According to r2SCAN with HSE06 band edges, antisite molybdenum on the neodymium sublattice (Mo_Nd) in Br1 Mo1 Nd1 O4 (space group P-1, triclinic) (site 2i at 0.1 0.36 0.23, in the growth that favours it most) (remark: further charges may be stable) has a formation energy E_f of the defect with charge +1 for a Fermi level at the top of the valence band of 1.34 eV, a formation energy E_f of the defect with charge 0 for a Fermi level at the top of the valence band of 2.51 eV and a formation energy E_f of the defect with charge -1 for a Fermi level at the top of the valence band of 5.18 eV.
At the r2SCAN with HSE06 band edges level, hydrogen at an interstitial site (H_i) in kyanite-type Al2GeO5 (in the growth that favours it most) shows a formation energy E_f of the defect with charge +1 for a Fermi level at the top of the valence band of -2.13 eV and a formation energy E_f of the defect with charge -1 for a Fermi level at the top of the valence band of 6.82 eV.
According to r2SCAN with HSE06 band edges, F on S's site in NaS2 (space group I-42d) (site 16e at 0.03 0.25 0.3, in the growth that favours it most) (remark: further charges may be stable) has a formation energy E_f of the defect with charge +1 for a Fermi level at the top of the valence band of 1.17 eV, a formation energy E_f of the defect with charge 0 for a Fermi level at the top of the valence band of 0.88 eV and a formation energy E_f of the defect with charge -1 for a Fermi level at the top of the valence band of 2.53 eV.
At the r2SCAN+rVV10 with HSE06 band edges level, an arsenic vacancy (V_As) in zinc-blende indium(III) arsenide (space group F-43m, cubic) (in the growth that favours it most) shows a formation energy E_f of the defect with charge +1 for a Fermi level at the top of the valence band of 1.54 eV, a formation energy E_f of the defect with charge 0 for a Fermi level at the top of the valence band of 1.97 eV and a formation energy E_f of the defect with charge -1 for a Fermi level at the top of the valence band of 2.79 eV.
At the r2SCAN with HSE06 band edges level, a substitutional sulfur impurity at the fluorine site (S_F) in Al1 Ca1 F1 O4 Si1 (space group C2/c, monoclinic) (in the growth that favours it most) (remark: further charges may be stable) shows a formation energy E_f of the defect with charge +1 for a Fermi level at the top of the valence band of 2.39 eV, a formation energy E_f of the defect with charge 0 for a Fermi level at the top of the valence band of 4.92 eV and a formation energy E_f of the defect with charge -1 for a Fermi level at the top of the valence band of 7.83 eV.
At the r2SCAN with HSE06 band edges level, a substitutional oxygen impurity at the nitrogen site (O_N) in Al2 Be1 N4 Si1 (space group I-42m, tetragonal) (in the growth that favours it most) shows a formation energy E_f of the defect with charge +1 for a Fermi level at the top of the valence band of -2.64 eV, a formation energy E_f of the defect with charge 0 for a Fermi level at the top of the valence band of 1.98 eV and a formation energy E_f of the defect with charge -1 for a Fermi level at the top of the valence band of 7.28 eV.
At the r2SCAN with HSE06 band edges level, a substitutional phosphorus impurity at the silicon site (P_Si) in thortveitite-type YDS (in the growth that favours it most) shows a formation energy E_f of the defect with charge +1 for a Fermi level at the top of the valence band of -3.14 eV and a formation energy E_f of the defect with charge -1 for a Fermi level at the top of the valence band of 7.37 eV.
At the r2SCAN with HSE06 band edges level, the zinc self-interstitial (Zn_i) in ZnSc2O4 spinel (in the growth that favours it most) (remark: further charges may be stable) shows a formation energy E_f of the defect with charge +2 for a Fermi level at the top of the valence band of -4.31 eV and a formation energy E_f of the defect with charge 0 for a Fermi level at the top of the valence band of 4.45 eV.